Simulation summary

benitoite-type KCaP₃O₉ by r2SCAN => unit cell volume 419.2 Å³, number of atoms in the cell 28, volume per atom 14.97 Å³
LuNiSi₃ in No. 65 by rVV10 => unit cell volume (Z = 4) 322.4 Å³, volume per atom 16.12 Å³
Sr4Ni11O25 in P-1 by r²SCAN+rVV10 => unit cell volume (Z = 2) 901.6 Å³, volume per atom 11.27 Å³
Ga3PAs2 in P3m1 by PBEsol => unit cell volume 130.7 Å³, number of formula units Z 1